Calculations on Mg6Cu2Pd (P-3m1) with r2SCAN yield a unit cell volume of 156.6 Å³, a number of atoms in the cell of 9 and a volume per atom of 17.40 Å³.
With r²SCAN+D3(BJ), we obtain for tetragonal CuSnO₂ (P4mm) (remark: doubtful: it relaxed to a cell whose proportions differ from the given one's by over 8%) a unit cell volume (4 atoms) of 63.79 Å³.
With PET-OMat-S (machine-learned potential), we obtain for tetragonal Sr₂HfS₄ (I4/mmm) a unit cell volume (14 atoms) of 364.8 Å³.
With HSE06, we obtain for tetragonal PdNi₂Sn (P4/mmm) a unit cell volume of 54.88 Å³ and a number of atoms in the cell of 4.
Calculations on FeRhCoSi (F-43m) with HSE12s yield a unit cell volume (Z = 4) of 198.8 Å³ and a volume per atom of 12.42 Å³.
With AM05, we obtain for orthorhombic TiVW₂N₄ (Amm2) a unit cell volume (16 atoms) of 150.6 Å³.
Calculations on orthorhombic InGaTeSe (Ima2) with SevenNet-l3i5 (machine-learned potential) yield a unit cell volume of 472.0 Å³ and a number of formula units Z of 4.
With r2SCAN, we obtain for monoclinic Co₄Ge₆SnSi (Cm) a unit cell volume (24 atoms) of 347.7 Å³ and a volume per atom of 14.49 Å³.